Simulation summary

1. Ba4PtSeBr2 (space group P2/m): r2SCAN+rVV10 first-neighbor distance r(Ba–Pt) 3.09 Å, first-neighbor distance r(Ba–Se) 3.23 Å, first-neighbor distance r(Ba–Br) 3.39 Å